Compound  Space group  Case  Theory  Remark  Result
orthorhombic GaLaO3  -  self-localized electron  DFT-r2SCAN  no self-trapped carrier was found  trapping energy 0.00 eV
Ag6ScY5  Cmmm  -  DFT-r2SCAN  -  450 nm reflectance 35 %; 550 nm reflectance 38 %; 633 nm reflectance 52 %; 650 nm reflectance 54 %
Hf2MoO6  P-1  -  r2SCAN+U  -  N_v at room temperature 8.9e+19 cm^-3; E(VB) − E(VB−1) in the spin channel of the valence-band maximum 0.41 eV; depth of the opposite-spin valence-band top below the VBM 1.42 eV
Co6Ni5  C2/m  -  EAM (force field)  -  modulus of rigidity (Hill average) 72.57 GPa; polycrystalline Young's modulus (Hill) 191.8 GPa; Γ-point frequency of the computational cell's topmost phonon branch 301.2 cm-1; ν_H 0.322; longitudinal wave velocity of the polycrystalline aggregate 5.584 km s⁻¹; shear sound speed (polycrystalline) 2.864 km s⁻¹
Cu2InSe4V  Ama2  -  DFT-r2SCAN  -  density ρ 5.09 g/cc
film of Zr3Si(110) [P4_2/n] on gadolinium oxide (110) [Ia-3]  -  -  r2SCAN+rVV10  this method failed a lab check: work of separation  ideal work of separation 1.89 J m-2
CrSiTe3  R-3  freestanding sheet, 2 layers  DFT-HSE06  -  magnetic moment 0.60 μ_B/atom
MgRhSn2Sr  P4/nmm  -  DFT-r2SCAN  -  Sr 4d contribution to N(E_F) in states per eV per Sr atom 0.37; Rh 4d contribution to N(E_F) in states per eV per Rh atom 0.56; Sn 5s contribution to N(E_F) in states per eV per Sn atom 0.042; Sn 5p contribution to N(E_F) in states per eV per Sn atom 0.46
As4CdSi2Zn  I-4  -  TPSS  -  effective mass of electrons 0.08 m_0
KErMo2O8  Pbcn  -  DFT-r2SCAN  -  size of the Mo NMR quadrupolar coupling C_Q 4.66 MHz; highest zero-field quadrupole resonance frequency of the Mo nuclei 1.35 MHz
MgZn4O5  I4/mmm  -  DFT-HSE06  -  length of lattice vector a 3.014 Å; lattice constant c 21.30 Å; density ρ 6.279 g/cc; mean NN distance 2.122 Å
La2AuCdSi2  P-6m2  -  DFT-PBEsol  -  atomic volume 23.4 Å³/atom
C3H8Cl5N2NaO2Os  P-1  -  r2SCAN+rVV10  -  effective electron mass at 10° to the [1−1−1] direction 23 m_0
Al3CuTi2  R-3m  -  DFT-r2SCAN  -  modulus of rigidity 93 GPa; tensile modulus 225 GPa
Cd3MgS4  P-43m  Li at the Cd position  DFT-HSE06  -  charge-state transition level (+1/−1) referenced to the VBM 0.58 eV; charge-state transition level (+1/−1) under the CBM 2.12 eV
CCuLa2Rh  P4/mmm  -  DFT-r2SCAN  -  formation enthalpy -0.35 eV/atom
Ag3AsK3Sb  R3m  -  vdW-DF3-opt2  -  formation enthalpy -0.36 eV/atom
Ni4Au  R-3m  at 4 GPa  DFT-PBEsol  -  lowest zone-center optical phonon frequency (negative if imaginary) 60.72 cm-1
Ir2TiV  P4/mmm  -  DFT-r2SCAN  -  unscreened plasma energy of the conduction electrons 4.82 eV; lowest plasmon frequency 12.90 eV; solar absorptivity of the opaque material 40 %; VLT (10 nm film) 12 %; mean interband ε″ (800–2500 nm) 33
O3Pb2  P2_1/c  -  DFT-r2SCAN  -  effective LO phonon energy ħω_LO 44 meV
La3RuI3  P21/m  electrons  r2SCAN + spin-orbit coupling  The undoped crystal's own electrons and holes change the coefficient by 10 μV/K or more up to 10²⁰ per cm³ at 300 K, up to 10²¹ at 600 K and up to 10²¹ at 900 K, and the second set's often at heavier doping and lower temperature too. Those values, of which some even have their sign reversed, hang on the overlap, and on giving electrons and holes the same relaxation time. r2SCAN can close a real gap. HSE06 gives these bands a gap of 0.14 eV  highest power factor normalised by the relaxation time at room temperature 12 ×10¹⁰ W/(m K² s); highest power factor normalised by the relaxation time at 600 K 7.5 ×10¹⁰ W/(m K² s); highest power factor normalised by the relaxation time at 900 K 2.2 ×10¹⁰ W/(m K² s)
4H-CSi  -  diffusion of interstitial Hf, 4+ charge state  DFT-r2SCAN  this method missed its lab check  migration energy within the (0 0 1) plane 2.25 eV
KInTe2(211) [I4/mcm]/disilicon dinitride oxide (100) [Cmc2_1] heterojunction  -  -  r2SCAN+rVV10 with HSE06 band edges  -  VBM of KInTe2 relative to Si2N2O 2.46 eV; CBM of KInTe2 relative to Si2N2O -2.58 eV
CaF7Nb  P2_1/m  -  DFT-r2SCAN  -  phonon contribution to the Helmholtz free energy (T = 50 K) 56 meV/atom; phonon contribution to the Helmholtz free energy (T = 100 K) 54 meV/atom; phonon contribution to the Helmholtz free energy (T = 200 K) 42 meV/atom; phonon contribution to the Helmholtz free energy (T = 298 K) 22 meV/atom; phonon contribution to the Helmholtz free energy (T = 600 K) -76 meV/atom; phonon contribution to the Helmholtz free energy (T = 1000 K) -264 meV/atom